Calculated properties

* anti-CdI2-type dititanium oxide (space group P$\bar{3}$m1): GGA-PBEsol phonon contribution to the resistivity at T = 300 K along the best-conducting axis 13.86 μΩ·cm, ρ$_{max}$/ρ$_{min}$ over crystal directions 2.39, phonon-limited electrical resistivity at 77 K from the Ziman formula 1.47 μΩ·cm, phonon-limited temperature coefficient of resistivity α (300 K) 0.432 % per K, τ$_{Drude}$(300 K) 16.2 fs, plasma frequency (PBEsol) 3.65 eV
* Co$_4$Mn$_3$Ge (space group I4/mmm): GGA-PBEsol phonon contribution to the resistivity at T = 300 K along the best-conducting axis 40.78 μΩ·cm, average phonon-limited current spin polarization 100 %, absolute value of the average spin polarisation of the phonon-limited current 100 %, maximum current spin polarization in any direction (electron–phonon scattering only) 100 %
* HfMgB$_4$ (space group P6/mmm): r2SCAN meta-GGA phonon contribution to the resistivity at T = 300 K along the best-conducting axis 6.40 μΩ·cm, ρ$_{max}$/ρ$_{min}$ over crystal directions 1.21, phonon-limited resistivity at 77 K from the Ziman formula (r2SCAN) 0.46 μΩ·cm, r2SCAN phonon-limited TCR at 300 K 0.549 % per K, Drude momentum relaxation time at T = 300 K calculated with r²SCAN 28.4 fs, r2SCAN plasma frequency 4.88 eV